Q: What does DFT-r2SCAN give for the neutral O self-interstitial (O_i) in BaRhBiO6 (#149) (27-atom host supercell)?
A: The largest shift of a host atom is 0.657 Å.